* HgZnSe2 in I-42d, interstitial Se, in the growth that favours it most: r2SCAN+rVV10 with HSE06 band edges defect formation energy at the valence band maximum (q = +2) 1.14 eV, defect formation energy at the valence band maximum (q = +1) 1.40 eV, defect formation energy at the valence band maximum (q = 0) 1.80 eV
* Cu2 Hf2 Ti3 in R3m, #160: r2SCAN total DOS at the Fermi energy calculated with SOC 0.63 per eV per atom, cohesion energy calculated with SO coupling 4.86 eV per atom